Calculated properties

With r²SCAN + spin-orbit coupling, we obtain for holes in Ag2CdGeS4 (Pna21) a highest power factor over relaxation time (300 K) of 9.6 ×10¹⁰ W/(m K² s), a highest power factor over relaxation time (600 K) of 20 ×10¹⁰ W/(m K² s) and a highest power factor over relaxation time (900 K) of 25 ×10¹⁰ W/(m K² s). Calculations on a Mg_Ga center in GaAl7O12 (R-3) with HSE06 hybrid DFT (remark: further charges may be stable) yield a transition level above valence band (+1/0) of 0.39 eV, a transition level below conduction band (+1/0) of 7.06 eV, a transition level above valence band (0/-1) of 0.67 eV and a transition level below conduction band (0/-1) of 6.78 eV. Calculations on (P3N5H5Cl4)(P2O2NCl4) (P-1) with HSE06 hybrid DFT yield a calculated least direct gap of 5.56 eV and a calculated band gap with spin-orbit coupling of 5.54 eV. Calculations on Ba2YFeO6 (Fm-3m) with r²SCAN+U yield a calculated band gap of 0.94 eV. Calculations on the (110) facet of Mg2V2O7 (C2/m) (5.0 Å slab) with DFT (PBEsol) yield a surface ionization energy of 7.47 eV. With r2SCAN meta-GGA, we obtain for Na5Sn2 (R-3m) a colour CIELAB (L*) of 75, a colour CIELAB (a*) of -3, a colour CIELAB (b*) of -12 and a colour CIELAB (C*) of 12. Calculations on In8Bi2AsP3 (Pm) with DFT-LDA yield a formation energy of -0.05 eV/atom. With r²SCAN + spin-orbit coupling, we obtain for wolframite-type MgMoO4 (P2/c) a valence spin splitting of 0.00 meV, a valence spin splitting coefficient α of 0.00 eV Å, a conduction spin splitting of 0.00 meV and a conduction spin splitting coefficient α of 0.00 eV Å. Calculations on CaIn4I6 (P4/mnc) with HSEsol yield a formation energy of -0.83 eV/atom. Calculations on Ta as a dilute alloying solute in B2 RuAl with r2SCAN meta-GGA (remark: it replaces Al) yield a heat of solution at saturation of 0.02 eV and a change of volume of 5.3 Å³ per solute atom. Calculations on C10H10Cl2N2O8 (P21/c) with r²SCAN+rVV10 yield an electrons per atom (filled shells, C 2p) of 2.8, a band centre from the valence band top (filled shells, C 2p) of -4.72 eV, an electrons per atom (filled shells, H 1s) of 0.6, a band centre from the valence band top (filled shells, H 1s) of -5.98 eV, an electrons per atom (filled shells, O 2p) of 4.7 and a band centre from the valence band top (filled shells, O 2p) of -2.54 eV. With r²SCAN+SOC, we obtain for the (010) facet of Ti6VRh5 (Cmmm) (6.4 Å slab) (remark: doubtful) a density of states within about 0.2 eV of the Fermi level of 0.862 states/eV per atom. Calculations on BaCu4Ge2 (Cmmm) with r2SCAN meta-GGA yield a density of 6.87 g/cm³. With r²SCAN with HSE06 band edges, we obtain for Mo on Sc's site in Sc2Mo3O12 (Pbcn) (in the growth that favours it most) (remark: further charges may be stable) a formation energy with Fermi level in mid gap of -0.01 eV. With HSE06+BSE, we obtain for RbK2LaCl6 (R3) (uniaxially strained by +3% along [0001]) (remark: doubtful) a binding energy of the lowest direct exciton of 2.376 eV, an energy of the lowest bright exciton of 5.076 eV and a refractive index at 589 nm with excitons of 1.686. Calculations on CePaAsN2 (I4mm) with r2SCAN meta-GGA yield an energy above hull of 1 meV/atom, a cohesive energy of 6.32 eV/atom, a density of 8.70 g/cm³ and a formation energy with spin-orbit coupling of -1.779 eV/atom. Calculations on LiAg5F6 (C2/m) with r2SCAN meta-GGA yield an electron mass (at 13° from the normal to the bc plane) of 0.45 m_e, an electron mass (along b) of 0.48 m_e and an electron mass (at 13° from c) of 0.51 m_e. With r²SCAN shifted to the HSE06 gap, we obtain for Rb3SrHg2F9 (P-3m1) a refractive index at long wavelengths of 1.53, an electronic permittivity of 2.33, a refractive index at 589 nm of 1.54, a birefringence at long wavelengths of 0.002, a birefringence at 589 nm of 0.003 and a Abbe number of 42. With r2SCAN meta-GGA, we obtain for Hf3Ni2Zn3 (P-62m) a states at Fermi level with spin-orbit coupling of 0.81 per eV per atom and a cohesive energy with spin-orbit coupling of 4.31 eV/atom. Calculations on (NH4)2CrCl6 (Fm-3m) with r²SCAN+U+rVV10 yield an energy above hull of 31 meV/atom and a density of 2.22 g/cm³. With r²SCAN+U, we obtain for Na2USnCl8 (P2/m) an energy above hull of 39 meV/atom and a density of 3.23 g/cm³. Calculations on Rb2CdCrCl6 (I4/mmm) with r²SCAN+U+rVV10 yield an electron effective mass of 0.62 m_e. Calculations on K2Y2S3 (R-3m) with optB86b-vdW yield a formation energy of -1.75 eV/atom. With r2SCAN meta-GGA, we obtain for CaTiIr2Si (I-4m2) a mean Bader basin volume (Ca) of 12.8 Å³, a mean Bader basin volume (Ti) of 9.9 Å³, a mean Bader basin volume (Ir) of 26.8 Å³ and a mean Bader basin volume (Si) of 13.4 Å³.